DFT results

VMoF6 (Fm-3m); r2SCAN+U; energy above hull 27 meV/atom; density 3.41 g/cm³
Te2SO7 (Pmn21), holes; HSE06 + spin-orbit coupling; Seebeck coefficient at 300 K (doping 1e+18 per cm³) 597 μV/K; Seebeck coefficient at 300 K (doping 1e+19 per cm³) 400 μV/K; Seebeck coefficient at 300 K (doping 1e+20 per cm³) 216 μV/K; Seebeck coefficient at 300 K (doping 1e+21 per cm³) 79 μV/K
Ti11O14 (P-1); r2SCAN+U; magnetic moment 0.00 μB/atom
Mg2Lu2O5 (P6_3/mmc); r2SCAN meta-GGA; volume 13.6 Å³/atom
Ta6NbPd (Cmmm); r2SCAN meta-GGA; absorption of a small sphere in water (400 to 700 nm) 15 μm²/μm³; absorption of a small sphere in water (700 to 1350 nm) 2.9 μm²/μm³
Sr2Cu4AlSi (P-3m1); r2SCAN meta-GGA; interband ε2 (0.5 eV) 51; interband ε2 (0.75 eV) 27; interband ε2 (1 eV) 16; interband ε2 (1.25 eV) 8.8; interband ε2 (1.5 eV) 12; interband ε2 (2 eV) 10
PbNb2GaSb2 (P-4m2); HSE06 hybrid DFT; lowest optical phonon at the zone centre (negative if imaginary) 78.63 cm⁻¹
B8 barium oxide, neutral barium vacancy, at the Ba-rich extreme; r2SCAN meta-GGA; unrelaxed formation energy 8.58 eV; change of net moment 0.0 μB
TaFeAs (F-43m); r2SCAN meta-GGA; bulk over shear modulus 1.93; longitudinal sound speed 5.61 km/s; transverse sound speed 3.10 km/s; mean sound speed 3.46 km/s; Debye temperature 416 K; minimum lattice thermal conductivity 1.1 W/(m K)
Nb3Rh3Pt2 (Pmmm); r2SCAN meta-GGA; states at the Fermi level per eV per atom of its element (Nb 4d) 0.66; states at the Fermi level per eV per atom of its element (Rh 4d) 0.52; states at the Fermi level per eV per atom of its element (Pt 5d) 0.28
ScCo5 (F-43m); r2SCAN + spin-orbit coupling; orbital moments (spins along a, Sc) -0.014 μB
Ag2In2GeO6 (C2/m); r2SCAN meta-GGA; elastic constant (C44) 5.6 GPa; elastic constant (C55) 9.5 GPa; elastic constant (C66) 70.2 GPa; elastic constant (C15) 7.8 GPa; elastic constant (C25) 7.8 GPa; elastic constant (C35) 29.9 GPa
Cd2ZnSe3 (Imm2); r2SCAN+rVV10 and r2SCAN; largest shear thickness coupling k2 1.5 %; largest clamped film e31f 0.21 C/m²; largest harvesting figure 0.5 GPa
OsAl2 (I4/mmm), T/K = 300; r2SCAN meta-GGA; lattice thermal conductivity (a) 23 W/(m K); lattice thermal conductivity (b) 23 W/(m K); lattice thermal conductivity (c) 23 W/(m K)
MgGaAlO4 (P4122); r2SCAN meta-GGA (remark: without LO-TO splitting); highest zone-center phonon 785 cm-1
Rb6Si2OS6 (P2_1/c); r2SCAN+rVV10; energy above hull 0.0 meV/atom; cohesive energy 3.96 eV/atom; density 3.03 g/cm³
LaNb2Co9 (R-3m); r2SCAN meta-GGA; states at the Fermi level per eV per atom of its element (La 5d) 0.51; states at the Fermi level per eV per atom of its element (La 4f) 0.13; states at the Fermi level per eV per atom of its element (Nb 4d) 1.28; states at the Fermi level per eV per atom of its element (Co 3d) 1.19
Cr2BeB2 (P4/mbm); r2SCAN meta-GGA; colour CIELAB (L*) 79; colour CIELAB (a*) -2; colour CIELAB (b*) 1; colour CIELAB (C*) 2
Mn5Au (P-62m); HSE06 hybrid DFT; density of states within about 0.2 eV of the Fermi level 0.634 states/eV per atom; spin polarisation near the Fermi level -58.36 %; largest spin moment on one atom 4.431 μB
amorphous Al60Si21Ge10Y9 oxide; r2SCAN+rVV10 (remark: a learned potential made the glass); density 3.378 g/cm³; Young's modulus 121.982 GPa; mean coordination of the cations 4.617; mean bond length 1.838 Å; formation energy -3.044 eV/atom
cubic double perovskite Rb2NaBiF6, hole transport; HSE06 + spin-orbit coupling (remark: The holes are so heavy that they may hop rather than move in bands, which the calculation assumes); Seebeck coefficient at 900 K (doping 1e+18 per cm³) 838 μV/K; Seebeck coefficient at 900 K (doping 1e+19 per cm³) 639 μV/K; Seebeck coefficient at 900 K (doping 1e+20 per cm³) 440 μV/K; Seebeck coefficient at 900 K (doping 1e+21 per cm³) 237 μV/K
SrSc2(SeO3)4 (P-1), interstitial Sr; r2SCAN with HSE06 band edges (remark: further charges may be stable); transition level above valence band (+2/0) 3.23 eV; transition level below conduction band (+2/0) 2.40 eV
MnAuZn2 (Fm-3m); r2SCAN meta-GGA; plasma frequency 7.21 eV; rms Fermi velocity 10.3 ×10⁵ m/s; resistivity times mean free path 10.8 ×10⁻¹⁶ Ω m²; spin polarisation of current 62 %
ordered Cs0.75K0.25Cl (Cmmm); r2SCAN+rVV10; energy above hull 47 meV/atom; cohesive energy 3.34 eV/atom; density 3.11 g/cm³
Y2RuPd (P4/mmm); r2SCAN meta-GGA; mean Bader basin volume (Y) 14.8 Å³; mean Bader basin volume (Ru) 26.6 Å³; mean Bader basin volume (Pd) 25.2 Å³
YRhInGa4 (P4/mmm); DFT (PBEsol); lowest optical phonon at the zone centre (negative if imaginary) 85.87 cm⁻¹; resistivity from phonons at 300 K (in the basal plane) 12.68 μΩ cm; resistivity from phonons at 300 K (along c) 18.77 μΩ cm; electron-phonon coupling constant λ 0.288; electrons' mean free path at 300 K 12.21 nm
Tl2AgMnBr5 (Cmc21); r2SCAN+U+rVV10; largest spin moment within a sphere 4.58 μB; best other order less best altermagnet -0.3 meV per magnetic atom
VPt on Si(111); r2SCAN meta-GGA; interface energy 0.33 J/m²
K3RbBeAs2 (R3m), in the unit cell of K3RbBeP2; mTASK; computed band gap 3.99 eV
BaSrCrTaO6 (F-43m), P = 8 GPa; HSE06 hybrid DFT (remark: not the ground state); lowest optical phonon at the zone centre (negative if imaginary) 78.39 cm⁻¹
ordered Mg0.5Cd0.5Te (Cm); r2SCAN and r2SCAN+rVV10 (remark: signs depend on the cell's orientation); electrons' part of the Pockels coefficient (r11) 3.36 pm/V; electrons' part of the Pockels coefficient (r42) -2.85 pm/V; electrons' part of the Pockels coefficient (r23) -2.81 pm/V; electrons' part of the Pockels coefficient (r31) -1.90 pm/V; electrons' part of the Pockels coefficient (r53) -1.90 pm/V; electrons' part of the Pockels coefficient (r21) -1.42 pm/V
Ca3Cu2 (Cmc21); r2SCAN+rVV10; exfoliation energy 63.4 meV/Å²; exfoliation energy 156 meV/atom; layer states at Fermi level 0.50 per eV per atom; layer work function 2.96 eV; layer thickness between outermost nuclei 8.62 Å